[DFT-r2SCAN] Na₅InS₄ (I222): total magnetic moment = 0.00 μB per formula unit
[SCAN] Al3VO6 (R3) (remark: the magnetic order is undecided): total spin moment = 2.0 μB per formula unit
[DFT-r2SCAN] Ni2FeSi (P4/mmm): M_tot per f.u. = 0.00 μB
[DFT-r2SCAN] MnPd₃Cu₄ (R3̄m): total moment μ_tot = 4.63 μB per formula unit
[r2SCAN+U+rVV10] CoBr₂·6H₂O (C2/m): total moment μ_tot = 0.00 μB per formula unit
[r2SCAN+U] FeVO₄·H₂O (P1̄): net magnetic moment = 0.00 μB per formula unit
[r2SCAN+rVV10] CdP₂O₄F₄ (P2/c): net magnetic moment = 0.00 μB per formula unit
[r2SCAN+U] Ba₅Mo₂Tc₂O₁₅ (P6₃mc) (remark: the magnetic order is undecided): total magnetic moment = 0.00 μB/formula unit